DFT results

With r2SCAN, we obtain for Sr2Pt4InGa3 (P-4m2) a spectral width of the hyperbolic regime of 0.00 eV and an average imaginary part of the interband relative permittivity (800–2500 nm) of 42.

Calculations on Al₃Ag₄MgY₂ (P4̄m2) with r2SCAN yield a spectral width of the hyperbolic regime of 0.00 eV and an average imaginary part of the interband relative permittivity (800–2500 nm) of 28.

With r2SCAN, we obtain for Ga₃AgCa₃ (C2/m) a spectral width of the hyperbolic regime of 0.00 eV and an average imaginary part of the interband relative permittivity (800–2500 nm) of 30.

Calculations on Ag₅PdSc₆ (Cmmm) with r2SCAN yield a spectral width of the hyperbolic regime of 0.00 eV and an average imaginary part of the interband relative permittivity (800–2500 nm) of 15.

Calculations on Ga₂AgMg (P4/mmm) with r2SCAN yield a spectral width of the hyperbolic regime of 0.00 eV and an average imaginary part of the interband relative permittivity (800–2500 nm) of 24.

Calculations on Zn₁₅Cu₂Ba₂ (R3̄m) with r2SCAN yield a spectral width of the hyperbolic regime of 0.00 eV and an average imaginary part of the interband relative permittivity (800–2500 nm) of 60.

With r2SCAN, we obtain for In₃Au₂Mg₃ (P6̄2m) a spectral width of the hyperbolic regime of 0.00 eV and an average imaginary part of the interband relative permittivity (800–2500 nm) of 66.

With r2SCAN, we obtain for InAuMg₄ (Pmmm) a spectral width of the hyperbolic regime of 0.00 eV and an average imaginary part of the interband relative permittivity (800–2500 nm) of 26.

With r2SCAN, we obtain for Zn₃Ag₄Zr₂ (Fmmm) a spectral width of the hyperbolic regime of 0.00 eV and an average imaginary part of the interband relative permittivity (800–2500 nm) of 46.

Calculations on NiY₈Se₃S₄ (R3̄m) with r2SCAN yield a spectral width of the hyperbolic regime of 0.00 eV and an average imaginary part of the interband relative permittivity (800–2500 nm) of 27.

With r2SCAN, we obtain for Sn₂Cu₃Ca (C2/m) a spectral width of the hyperbolic regime of 0.00 eV and an average imaginary part of the interband relative permittivity (800–2500 nm) of 27.

With r2SCAN, we obtain for MnW₄Nb₅ (P4/mmm) a spectral width of the hyperbolic regime of 0.00 eV and an average imaginary part of the interband relative permittivity (800–2500 nm) of 48.

With r2SCAN, we obtain for ReCaKH₉ (Pnma) a spectral width of the hyperbolic regime of 0.16 eV and an average imaginary part of the interband relative permittivity (800–2500 nm) of 3.8.

Calculations on Ca2Pd4InSn3 (P-4m2) with r2SCAN yield a spectral width of the hyperbolic regime of 0.00 eV and an average imaginary part of the interband relative permittivity (800–2500 nm) of 34.

Calculations on Rh₂RuZr₅ (Pbam) with r2SCAN yield a spectral width of the hyperbolic regime of 0.00 eV and an average imaginary part of the interband relative permittivity (800–2500 nm) of 52.

With r2SCAN, we obtain for Ir4Al (I4/m) a spectral width of the hyperbolic regime of 0.00 eV and an average imaginary part of the interband relative permittivity (800–2500 nm) of 60.